Computed values

At the PBEsol+DMFT level, Ti3W2C5 (space group P-6m2) shows a largest lasting moment of a d shell in the paramagnet of 0.153 μB, a largest instantaneous moment of a d shell of 1.516 μB and a mass enhancement of the quasiparticles of 1.085.
At the PBEsol+DMFT level, Co6NiGe (space group P-6m2) ((0001) in-plane biaxial strain of -1.5%) shows a largest lasting moment of a d shell in the paramagnet of 0.597 μB, a largest instantaneous moment of a d shell of 1.532 μB and a mass enhancement of the quasiparticles of 1.975.
According to PBEsol+DMFT, the (11-20) surface of MoAs (space group P-6m2) (film 5.0 angstroms in thickness) has a largest lasting moment of a d shell in the paramagnet of 0.136 μB, a largest instantaneous moment of a d shell of 1.775 μB and a mass enhancement of the quasiparticles of 1.127.
At the PBEsol+DMFT level, Co2Sc4Li (space group R-3m) shows a largest lasting moment of a d shell in the paramagnet of 0.024 μB, a largest instantaneous moment of a d shell of 1.381 μB and a mass enhancement of the quasiparticles of 1.043.
At the PBEsol+DMFT level, Fe3Pd4Ni2 (space group C2/m) shows a largest lasting moment of a d shell in the paramagnet of 2.860 μB and a largest instantaneous moment of a d shell of 2.981 μB.
According to PBEsol+DMFT, RuY (space group Pm-3m) has a largest lasting moment of a d shell in the paramagnet of 0.096 μB, a largest instantaneous moment of a d shell of 1.438 μB and a mass enhancement of the quasiparticles of 1.124.
At the PBEsol+DMFT level, V3S4 (space group P63/m) shows a largest lasting moment of a d shell in the paramagnet of 0.442 μB and a largest instantaneous moment of a d shell of 1.887 μB.
According to PBEsol+DMFT, Fe2Cu2Sr3O5S2 (space group I4/mmm) (ε_biax = +2% in the (001) plane, all other strains zero) has a largest lasting moment of a d shell in the paramagnet of 4.665 μB and a largest instantaneous moment of a d shell of 4.696 μB.
According to PBEsol+DMFT, In2FeY6 (space group P-62m) has a largest lasting moment of a d shell in the paramagnet of 0.563 μB and a largest instantaneous moment of a d shell of 1.961 μB.
According to PBEsol+DMFT, L12 Pd3V (remark: not the ground state) has a largest lasting moment of a d shell in the paramagnet of 1.710 μB, a largest instantaneous moment of a d shell of 2.434 μB and a mass enhancement of the quasiparticles of 2.554.
According to PBEsol+DMFT, Ni3Cu3Ti4 (space group Cmme) (2/2 SL) has a largest lasting moment of a d shell in the paramagnet of 0.208 μB, a largest instantaneous moment of a d shell of 1.666 μB and a mass enhancement of the quasiparticles of 1.260.
According to PBEsol+DMFT, FeB-type TiSi has a largest lasting moment of a d shell in the paramagnet of 0.000 μB, a largest instantaneous moment of a d shell of 1.638 μB and a mass enhancement of the quasiparticles of 1.137.
At the PBEsol+DMFT level, a neutral Mn antisite on the Ca site in WMnCa2N4 (space group Pmn2_1) (32 atoms per supercell) shows a largest lasting moment of a d shell in the paramagnet of 4.752 μB and a largest instantaneous moment of a d shell of 4.779 μB.
At the PBEsol+DMFT level, HfRuIn5 (space group P4/mmm) shows a largest lasting moment of a d shell in the paramagnet of 0.085 μB, a largest instantaneous moment of a d shell of 1.417 μB and a mass enhancement of the quasiparticles of 1.065.
According to PBEsol+DMFT, NbTe2 (space group R3m) has a largest lasting moment of a d shell in the paramagnet of 0.304 μB, a largest instantaneous moment of a d shell of 1.761 μB and a mass enhancement of the quasiparticles of 1.197.
At the PBEsol+DMFT level, Mn at the Fe position in Al9Fe2Ba (space group P6/mmm) (x_Mn = 25%) shows a largest lasting moment of a d shell in the paramagnet of 0.981 μB and a largest instantaneous moment of a d shell of 2.050 μB.